{"formula": "Ba3As2O8 (0001)/BaPdS2 (110) stack", "xc": "r2SCAN+rVV10", "interface separation energy [J m-2]": 0.476, "shortest nearest-neighbour distance across the interface [Å]": 2.69, "interface dipole [eV]": -1.56}
{"formula": "SrHfO3 (010)/Ba2ZnAs2 (110) stack", "xc": "r2SCAN+rVV10", "interface separation energy [J m-2]": 0.821, "shortest nearest-neighbour distance across the interface [Å]": 2.66, "interface dipole [eV]": 0.571}
{"formula": "Tl (0001)–SnO2 (110) interface", "xc": "r2SCAN+rVV10", "remark": "this method failed a lab check: a work of adhesion's change between two substrates", "work of interfacial separation per unit area [J m-2]": 1.03, "min(W_sep, 2γ_metal) [J m-2]": 0.938, "Young contact angle θY [degrees]": 0}
{"formula": "CaSc2O4 (001)/SnO2 (100) stack", "xc": "r2SCAN+rVV10", "interface separation energy [J m-2]": 1.72, "shortest nearest-neighbour distance across the interface [Å]": 2.03, "interface dipole [eV]": -1.25}
{"formula": "IrAs3 (110)/TiPtGe (110) stack", "xc": "r2SCAN+rVV10", "interface separation energy [J m-2]": 2.88, "shortest nearest-neighbour distance across the interface [Å]": 2.50, "interface dipole [eV]": 0.08}
{"formula": "Cm ScAl3N4(010) [wurtzite (11-20)] on Pnnm RuP2(010)", "xc": "r2SCAN+rVV10", "interface separation energy [J m-2]": 1.83, "shortest nearest-neighbour distance across the interface [Å]": 1.71, "interface dipole [eV]": -2.08}
{"formula": "Ni3Se2 (01-12)/GaF3 (10-14) stack", "xc": "r2SCAN+rVV10", "remark": "this method failed a lab check: work of separation", "interface separation energy [J m-2]": 0.66}
{"formula": "MoSe2 (0001)/BaPdS2 (010) stack", "xc": "r2SCAN+rVV10", "interface separation energy [J m-2]": 0.437, "shortest nearest-neighbour distance across the interface [Å]": 3.51, "interface dipole [eV]": 0.858}